1. CeTl2Sn (P4/mmm): r2SCAN ΔE_hull 0.0 meV atom⁻¹, cohesive energy per atom 3.29 eV atom⁻¹, DOS(EF) 0.70 per eV per atom, unrenormalised electronic heat capacity coefficient 6.56 mJ/(mol K²), mass density 10.04 g/cm³, formation enthalpy with spin-orbit coupling -0.466 eV atom⁻¹
2. NbCrFe (Imma): r2SCAN ΔE_hull 108 meV atom⁻¹, cohesive energy per atom 4.77 eV atom⁻¹, DOS(EF) 0.89 per eV per atom, unrenormalised electronic heat capacity coefficient 6.30 mJ/(mol K²), mass density 8.12 g/cm³
3. MgRh3Sn2 (Cmmm): r2SCAN ΔE_hull 68 meV atom⁻¹, cohesive energy per atom 4.63 eV atom⁻¹, DOS(EF) 0.30 per eV per atom, unrenormalised electronic heat capacity coefficient 4.26 mJ/(mol K²), mass density 9.83 g/cm³, formation enthalpy with spin-orbit coupling -0.535 eV atom⁻¹
4. Ca2Cu2Zn3 (C2/m): r2SCAN ΔE_hull 13 meV atom⁻¹, cohesive energy per atom 2.57 eV atom⁻¹, DOS(EF) 0.45 per eV per atom, unrenormalised electronic heat capacity coefficient 7.42 mJ/(mol K²), mass density 5.07 g/cm³
5. La2RuCu (Amm2): r2SCAN ΔE_hull 64 meV atom⁻¹, cohesive energy per atom 4.71 eV atom⁻¹, DOS(EF) 0.67 per eV per atom, unrenormalised electronic heat capacity coefficient 6.28 mJ/(mol K²), mass density 7.72 g/cm³
6. ScPd2Zn3 (P6/mmm): r2SCAN ΔE_hull 5 meV atom⁻¹, cohesive energy per atom 3.36 eV atom⁻¹, DOS(EF) 0.53 per eV per atom, unrenormalised electronic heat capacity coefficient 7.50 mJ/(mol K²), mass density 7.85 g/cm³
7. NaEuVO4 (Cmcm): r2SCAN ΔE_hull 18 meV atom⁻¹, cohesive energy per atom 5.57 eV atom⁻¹, DOS(EF) 0.11 per eV per atom, unrenormalised electronic heat capacity coefficient 1.75 mJ/(mol K²), mass density 4.64 g/cm³
8. TaVGa (Imma): r2SCAN ΔE_hull 45 meV atom⁻¹, cohesive energy per atom 5.44 eV atom⁻¹, DOS(EF) 0.60 per eV per atom, unrenormalised electronic heat capacity coefficient 4.26 mJ/(mol K²), mass density 11.02 g/cm³, formation enthalpy with spin-orbit coupling -0.284 eV atom⁻¹
9. TaV2Ga (P4/mmm): r2SCAN ΔE_hull 59 meV atom⁻¹, cohesive energy per atom 5.25 eV atom⁻¹, DOS(EF) 0.50 per eV per atom, unrenormalised electronic heat capacity coefficient 4.76 mJ/(mol K²), mass density 9.62 g/cm³, formation enthalpy with spin-orbit coupling -0.221 eV atom⁻¹
10. Sc3GaO (C2/c): r2SCAN ΔE_hull 86 meV atom⁻¹, cohesive energy per atom 5.11 eV atom⁻¹, DOS(EF) 0.40 per eV per atom, unrenormalised electronic heat capacity coefficient 4.75 mJ/(mol K²), mass density 4.11 g/cm³
11. Pd6ZnAl3 (P21/m): r2SCAN ΔE_hull 52 meV atom⁻¹, cohesive energy per atom 4.43 eV atom⁻¹, DOS(EF) 0.30 per eV per atom, unrenormalised electronic heat capacity coefficient 7.2 mJ/(mol K²), mass density 9.12 g/cm³
12. Ac2MgGa7 (P-4m2): r2SCAN ΔE_hull 11 meV atom⁻¹, cohesive energy per atom 3.40 eV atom⁻¹, DOS(EF) 0.28 per eV per atom, unrenormalised electronic heat capacity coefficient 6.6 mJ/(mol K²), mass density 7.30 g/cm³, formation enthalpy with spin-orbit coupling -0.533 eV atom⁻¹